First-principles data

In₃Te (R3̄m, rhombohedral), (112̄0) surface, 6.2 Å film by HSE06 hybrid DFT (remark: doubtful) => N(E) within ~0.2 eV of E_F 0.218 states/eV per atom
O3-LiCrO₂ by r²SCAN+U and HSE06 => ν of the strongest IR band 467 cm⁻¹, intensity of the strongest infrared line 1758 km/mol, sum of IR intensities 2753 km/mol, wavenumber of the highest-lying longitudinal polar phonon 726 cm⁻¹
Li2SiF6 (P321) by HSE06 hybrid DFT => computed E_g^dir 11.03 eV
PuSn2 (I41/amd), (001) surface, ending in Sn over Pu by r2SCAN meta-GGA => surface formation energy 0.68 J/m²
non-crystalline Te₀.₄₅Ge₀.₃₄S₀.₂₁ by r²SCAN with HSE06's shift (remark: a learned potential made the glass) => RI at 1550 nm 3.766
Np₂O₂Cl₄F (C2/m, monoclinic) by r²SCAN+U => depth of the other spin channel's band edge below the valence band maximum 0.25 eV, energy of the other spin channel's band edge above the conduction band minimum 0.90 eV
Pt₆AgZn₁₀ (P3̄1m, trigonal) by r2SCAN meta-GGA => electronic density of states N(E_F) with SO coupling 0.32 per eV per atom
ordered AlZr₀.₅Ti₀.₅ (P4mm, tetragonal) by HSE06 hybrid DFT => computed VBM–CBM gap 0.00 eV
LaAgOTe (P4/nmm, tetragonal) by r2SCAN meta-GGA => maximum phonon wavenumber 498 cm⁻¹, highest longitudinal-optic mode frequency at the Brillouin zone centre 498 cm⁻¹, DOS-weighted average phonon frequency ω_av 160 cm⁻¹, Debye temperature from the mean phonon frequency 306 K, max. phononic bandgap width 56 cm⁻¹, E_ZPE 29.7 meV atom⁻¹
MgZn₂Se₃ (Pmn2₁, orthorhombic) by PET-MAD-S 1.6 (machine-learned potential) => V/N 23.9 A^3/atom
FrK4I5 (Immm) by r²SCAN+rVV10 => mean Bader effective charge Q_B of Fr 0.80 e, mean Bader effective charge Q_B of K 0.84 e, mean Bader effective charge Q_B of I -0.83 e
Ga2AlP3 (P3m1), +2% biaxial strain in the (0001) plane by HSE06 hybrid DFT => computed VBM–CBM gap 2.17 eV